Computed values

At the r2SCAN meta-GGA level, Nb3Ru5B2 (space group P4/mbm) shows a highest phonon energy of 84 meV.
At the r2SCAN meta-GGA level, Rb2Au3 (space group Immm) shows a highest phonon energy of 18 meV.
According to r2SCAN meta-GGA, DyOsB2 (space group #62) has a highest phonon energy of 94 meV.
At the r2SCAN meta-GGA level, Pd2Zn (space group #62) shows a highest phonon energy of 29 meV.
At the r2SCAN meta-GGA level, ThAu2Al2 (space group #129) shows a highest phonon energy of 42 meV.
At the r2SCAN meta-GGA level, SrPd2Ge2 (space group I4/mmm) shows a highest phonon energy of 24 meV.